Within rev-vdW-DF2, TiSn₂Pt₂Se₁₀ (No. 156) (+2.4% strain along [11̄00], no Poisson relaxation) is found to have an energy relative to the unstrained cell of 4.796 meV/atom and a uniaxial stress, positive in tension of 2.786 GPa.
Within PET-OMat-S (machine-learned potential), Nb₂CrFe₃ (No. 194) (under uniaxial strain of +1.2% in the [0001] direction) is found to have an energy relative to the unstrained cell of 1.127 meV/atom and a uniaxial stress, positive in tension of 2.221 GPa.
Within AM05, BaSr₂CaSe₄ (No. 10) (-3% strain along [100], no Poisson relaxation) is found to have an energy relative to the unstrained cell of 7.161 meV/atom and a uniaxial stress, positive in tension of -2.475 GPa.
Within PET-OMat-S (machine-learned potential), PtNi3 (R-3m) (+3% shear strain between [1-100] and [0001]) is found to have an energy relative to the unstrained cell of 2.928 meV/atom and a shear stress of 2.606 GPa.
ScAlN2 (R3m) (-2% biaxial strain in the (11-20) plane) was studied in r2SCAN, where its energy relative to the unstrained cell equals 10.85 meV/atom and its mean in-plane stress, positive in tension equals -6.726 GPa.
SiO₂ (silicon dioxide) (No. 9) ((001)-plane biaxial strain: -0.75%) was studied in MACE-MPA-0 (machine-learned potential), where its energy relative to the unstrained cell equals 0.349 meV/atom and its mean in-plane stress, positive in tension equals -0.480 GPa.
Within EDIP (force field), 36H-silicon carbide (under uniaxial strain of +3% in the [0001] direction) is found to have an energy relative to the unstrained cell of 11.70 meV/atom and a uniaxial stress, positive in tension of 12.03 GPa.
K₂HfTeO₆ (No. 225) (under uniaxial strain of +1.2% in the [001] direction) was studied in PBEsol, where its energy relative to the unstrained cell equals 1.965 meV/atom and its uniaxial stress, positive in tension equals 4.008 GPa.
rocksalt tin monoselenide (No. 225) (under uniaxial strain of -1.5% in the [111] direction) was studied in Hartree-Fock+SOC, where its energy relative to the unstrained cell equals 6.129 meV/atom and its uniaxial stress, positive in tension equals -2.082 GPa.
Within PET-OMat-S (machine-learned potential), ordered Si₀.₅Ge₀.₅ (No. 51) ((010)-plane biaxial strain: +3%) is found to have an energy relative to the unstrained cell of 19.72 meV/atom and a mean in-plane stress, positive in tension of 4.558 GPa.
GeBi2Te4 (R-3m) (-1.5% uniaxial strain along [0001]) was studied in GFN1-xTB (tight binding), where its energy relative to the unstrained cell equals 0.634 meV/atom and its uniaxial stress, positive in tension equals -0.455 GPa.
WPt2Cu (P4/mmm) (+1.5% biaxial strain in the (100) plane) was studied in PET-OMAD-S (machine-learned potential), where its energy relative to the unstrained cell equals 7.517 meV/atom and its mean in-plane stress, positive in tension equals 5.546 GPa.
Within rVV10, ordered In₀.₆Al₀.₄P (No. 119) ((001)-plane biaxial strain: +1%) is found to have an energy relative to the unstrained cell of 1.423 meV/atom and a mean in-plane stress, positive in tension of 0.940 GPa.
L12 Pt3In (Pm-3m) (+0.75% uniaxial strain along [111]) was studied in PET-OMAD-S (machine-learned potential), where its energy relative to the unstrained cell equals 0.560 meV/atom and its uniaxial stress, positive in tension equals 1.545 GPa.
Within r²SCAN+D3(BJ)-ATM, brookite titania (under uniaxial strain of -0.8% in the [001] direction) is found to have an energy relative to the unstrained cell of 0.477 meV/atom and a uniaxial stress, positive in tension of -1.792 GPa.
Within r²SCAN-L, Ta₃Pd₂ (No. 139) ((001)-plane biaxial strain: +2%) (remark: doubtful) is found to have an energy relative to the unstrained cell of 10.64 meV/atom.
Within MEAM (force field), beta-NiMn (under uniaxial strain of +3% in the [001] direction) is found to have an energy relative to the unstrained cell of -5.303 meV/atom and a uniaxial stress, positive in tension of -5.380 GPa.
ordered AlSb₀.₆As₀.₄ (No. 8) ((001)-plane biaxial strain: +0.75%) was studied in SevenNet-0 (machine-learned potential), where its energy relative to the unstrained cell equals 0.732 meV/atom and its mean in-plane stress, positive in tension equals 0.570 GPa.
LiNbO3-type magnesium metatitanate (No. 161) ((101̄0)-plane biaxial strain: -1%) was studied in optPBE-vdW, where its energy relative to the unstrained cell equals 2.025 meV/atom and its mean in-plane stress, positive in tension equals -2.968 GPa.
Within PBEsol, B3As2Sb (Imm2) (-2.4% biaxial strain in the (010) plane) is found to have an energy relative to the unstrained cell of 17.78 meV/atom and a mean in-plane stress, positive in tension of -8.142 GPa.
Ga3AlPAs3 (Amm2) (+1.5% biaxial strain in the (001) plane) was studied in PBEsol+D3(BJ), where its energy relative to the unstrained cell equals 3.505 meV/atom and its mean in-plane stress, positive in tension equals 1.705 GPa.
Within SevenNet-0 (machine-learned potential), K₂BaPtO₄ (No. 119) ((001)-plane biaxial strain: -1%) is found to have an energy relative to the unstrained cell of 1.819 meV/atom and a mean in-plane stress, positive in tension of -1.578 GPa.
Within rigid-ion Morse (force field), BaZn2Si2O7 (Cmcm) (+3% shear strain between [100] and [001]) (remark: doubtful: it relaxed to a cell whose proportions differ from the given one's by over 8%) is found to have an energy relative to the unstrained cell of 2.154 meV/atom and a shear stress of 1.702 GPa.
LiBiS₂ (No. 166) (+1.5% biaxial strain parallel to (0001), zero out-of-plane strain) was studied in SevenNet-0 (machine-learned potential), where its energy relative to the unstrained cell equals 3.339 meV/atom and its mean in-plane stress, positive in tension equals 1.601 GPa.
ZrSn2S4Se2 (P3m1) (+3% uniaxial strain along [11-20], other dimensions held) was studied in rVV10, where its energy relative to the unstrained cell equals 7.147 meV/atom and its uniaxial stress, positive in tension equals 3.003 GPa.
Within rev-vdW-DF2, rocksalt barium monoxide (under uniaxial strain of +1.6% in the [001] direction) is found to have an energy relative to the unstrained cell of 1.955 meV/atom and a uniaxial stress, positive in tension of 1.730 GPa.
Within GFN1-xTB (tight binding), ordered Si₀.₅Ge₀.₁₂₅Sn₀.₃₇₅ (No. 35) ((001)-plane biaxial strain: +4.5%) is found to have an energy relative to the unstrained cell of 45.58 meV/atom and a mean in-plane stress, positive in tension of 3.491 GPa.
Within PBEsol, Ag4CuCl5 (R3m) (+1.6% biaxial strain in the (0001) plane) is found to have an energy relative to the unstrained cell of 0.603 meV/atom and a mean in-plane stress, positive in tension of 0.341 GPa.
Within r2SCAN, BeCdGeS₃O (No. 1) ((010)-plane biaxial strain: -1%) is found to have an energy relative to the unstrained cell of 1.340 meV/atom and a mean in-plane stress, positive in tension of -1.153 GPa.
Ba₂LaCoO₆ (No. 225) (+2% biaxial strain parallel to (001), zero out-of-plane strain) was studied in PET-OMat-S (machine-learned potential), where its energy relative to the unstrained cell equals 7.696 meV/atom and its mean in-plane stress, positive in tension equals 3.749 GPa.
La₂O₂Se (lanthanum oxyselenide) (No. 139) ((001)-plane biaxial strain: +0.5%) was studied in r2SCAN, where its energy relative to the unstrained cell equals 0.512 meV/atom and its mean in-plane stress, positive in tension equals 0.896 GPa.
Within MACE-MPA-0 (machine-learned potential), D022 VAl3 (I4/mmm) (+0.5% biaxial strain in the (110) plane) is found to have an energy relative to the unstrained cell of 0.719 meV/atom and a mean in-plane stress, positive in tension of 1.596 GPa.